First-principles data

YPtHg in Pnma, orthorhombic / r2SCAN / density: 12.43 g/cm^3 / energy relative to competing phases: -39 meV atom⁻¹ / cohesive energy (E_coh): 4.36 eV atom⁻¹ / DOS at the Fermi level: 0.45 per eV per atom